DFT results

formula	symmetry	method	result
W8Al3B	P422	HSE06	unit cell volume 172.8 Å³; number of atoms in the cell 12; volume per atom 14.40 Å³
AlNbO4	I41/a	PBE	unit-cell volume 236.9 Å³; number of formula units Z 4
Zn2LaNaGe2	P-3m1	r2SCAN	cell volume (6 atoms) 128.9 Å³
HfTa2Te6	C2/m	rev-vdW-DF2	volume of the unit cell (18 atoms) 495.3 Å³
ZnCu2SiSe2Te2	C2	LDA	unit cell volume 366.5 Å³; number of formula units Z 2; volume per atom 22.91 Å³
AuAlNb6	Pm-3	PET-MAD-S 1.6 (machine-learned potential)	cell volume (Z = 1) 141.4 Å³
GaAl2Au3Te6	Cm	revPBE	cell volume 796.5 Å³; number of formula units Z 2
ordered K0.5Na0.5I	R-3m	RPBE	cell volume V (hexagonal axes, 12 atoms) 528.5 Å³; volume per atom 44.04 Å³
Sc3CdN	Pm-3m	MACE-MPA-0 (machine-learned potential)	unit cell volume 89.42 Å³; number of formula units Z 1; volume per atom 17.88 Å³
cubic Na3PS4	-	PBEsol+D3	unit-cell volume 322.5 Å³; number of atoms in the cell 16
AgPdLu2	P4/mmm	vdW-DF-cx	cell volume 81.88 Å³; number of atoms in the cell 4
InScO3	P6_3/mmc	r2SCAN	unit-cell volume (Z = 2) 129.2 Å³; volume per atom 12.92 Å³
gamma-LiFeO2	I41/amd	r²SCAN+U	unit cell volume (Z = 4) 143.2 Å³
SiN	Pnnm	MACE-MPA-0 (machine-learned potential)	cell volume (Z = 4) 99.36 Å³
AgLaRu2Ge2	P4mm	PET-OMat-S (machine-learned potential)	conventional cell volume 117.8 Å³; number of atoms in the cell 6; volume per atom 19.63 Å³
Mg2SeTe	R3m	PET-OMat-S (machine-learned potential)	cell volume (hexagonal axes) 367.2 Å³; number of formula units Z 3